Simulation summary

Calculations on Li substituting for Zn in Cd2SeTe2Zn (Cmc21, orthorhombic) (at the chemical potential limit most favorable to the defect) with r2SCAN+rVV10 with HSE06 band edges yield a defect formation energy ΔH_D,q (q = 0, E_F = E_V) of 0.88 eV and a defect formation energy ΔH_D,q (q = -1, E_F = E_V) of 0.94 eV. Calculations on an In-on-S antisite defect in calcium indium sulfide (Cccm, orthorhombic) (8l site at (0.21, 0.93, 0), under the defect's most favorable growth conditions) with r2SCAN with HSE06 band edges (remark: further charges may be stable) yield a defect formation energy ΔH_D,q (q = +3, E_F = E_V) of -1.75 eV, a defect formation energy ΔH_D,q (q = +2, E_F = E_V) of -0.49 eV, a defect formation energy ΔH_D,q (q = +1, E_F = E_V) of 0.63 eV, a defect formation energy ΔH_D,q (q = 0, E_F = E_V) of 2.70 eV, a defect formation energy ΔH_D,q (q = -1, E_F = E_V) of 5.20 eV and a defect formation energy ΔH_D,q (q = -2, E_F = E_V) of 8.40 eV. Calculations on In vacancy in InSiTe3 (C2/m) (in the growth that favours it most) with r2SCAN+rVV10 with HSE06 band edges (remark: further charges may be stable) yield a defect formation energy ΔH_D,q (q = -3, E_F = E_V) of 3.73 eV. Calculations on a substitutional H atom in diamond-cubic germanium (at the chemical potential limit most favorable to the defect) with r2SCAN with HSE06 band edges (remark: further charges may be stable) yield a defect formation energy ΔH_D,q (q = 0, E_F = E_V) of 3.39 eV, a defect formation energy ΔH_D,q (q = -1, E_F = E_V) of 3.51 eV, a defect formation energy ΔH_D,q (q = -2, E_F = E_V) of 3.82 eV and a defect formation energy ΔH_D,q (q = -3, E_F = E_V) of 4.41 eV.